| compound | symmetry | functional | λ_e-ph | proportion of the total e-ph coupling strength λ carried by the three lowest-lying branches [%] | SC transition temperature (Tc) [K] | anisotropic superconducting transition temperature [K] | critical temperature T_c estimated with McMillan's equation [K] | superconducting transition temperature from the Allen–Dynes formula [K] |
|---|---|---|---|---|---|---|---|---|
| Ir2B3 | P63/mmc, hexagonal | PBEsol+SOC | 0.66 | 49 | 3.0 | 3.0 | 3.4 | 3.5 |